Calculated properties

SbSeS5 (P1, triclinic)
functional: r2SCAN meta-GGA
refractive indices for light polarised (at θ = 80° from z and φ = −129° from x): 2.250
refractive indices for light polarised (at θ = 17° from z and φ = 105° from x): 2.432
refractive indices for light polarised (at θ = 76° from z and φ = −37° from x): 2.516